First-principles data

## NbTiMgBiPb2O9 (space group P3c1, trigonal)
DFT-HSE06 results
E_f: -2.14 eV per atom

## SnNb2Ti (space group Ama2, orthorhombic)
SevenNet-0 (machine-learned potential) results
remark: without LO-TO splitting
top zone-centre optical mode: 180 cm-1

## Al2Np (space group Fd-3m, cubic)
DFT-r2SCAN results
DOS at E_F with SOC: 0.62 per eV per atom

## AuAgMn (space group I4mm, tetragonal)
DFT-r2SCAN results
modulus of rigidity: 28.2 GPa
E: 78.1 GPa
Poisson ratio (ν): 0.38
D_calc: 11.9 g/cc
bulk modulus: 113 GPa
universal anisotropy index A^U: 18

## TiO(20-1) (C2/m)/LaOCl(001) (P4/nmm) interface
r2SCAN+rVV10 with HSE06 band edges results
remark: this method failed a lab check: a barrier's change between two metals on one substrate
n-SBH: 0.54 eV
p-SBH: 5.06 eV

## K2MgGeS4 (space group I-42m)
DFT-r2SCAN results
average volume per atom: 23.9 Å^3/atom

## ordered MoSe1.5S0.5 (space group P3m1, trigonal), F dopant on a Se site, site 1a at 0 0 0.62, in the growth that favours it most
r2SCAN+rVV10 with HSE06 band edges results
E_f(q = +1, E_F = E_VBM): 0.69 eV
E_f(q = 0, E_F = E_VBM): 1.45 eV
E_f(q = -1, E_F = E_VBM): 2.88 eV

## La3Ge2Si4 (space group C2/m, monoclinic)
DFT-r2SCAN results
La 5d orbital occupancy per atom: 2.2
centre of gravity of the occupied La 5d states with respect to the Fermi energy: -2.55 eV
La 4f orbital occupancy per atom: 0.2
centre of gravity of the occupied La 4f states with respect to the Fermi energy: -1.35 eV
Ge 4s orbital occupancy per atom: 1.3
centre of gravity of the occupied Ge 4s states with respect to the Fermi energy: -9.01 eV

## Mg2PSe (space group Cmmm)
DFT-r2SCAN results
average volume per atom: 21.2 Å^3/atom

## ZrRhGa (space group Pnma)
DFT-r2SCAN results
L* value: 77
a* coordinate in CIELAB color space: 1
b*: 1
C* (CIELAB color): 2

## ordered Ge0.5Si3.5C (space group R3m, rhombohedral), at 2 GPa
DFT-r2SCAN results
lowest optical-branch frequency at the BZ center (negative for an imaginary mode): 84.57 cm-1

## CaGaO(BO3) (space group Ccc2), holes
r2SCAN + SOC results
remark: The holes are so heavy that they may hop rather than move in bands, which the calculation assumes
maximum power factor divided by relaxation time at 300 K: 7.9 ×10¹⁰ W/(m K² s)
maximum power factor divided by relaxation time at 600 K: 11 ×10¹⁰ W/(m K² s)
maximum power factor divided by relaxation time at 900 K: 11 ×10¹⁰ W/(m K² s)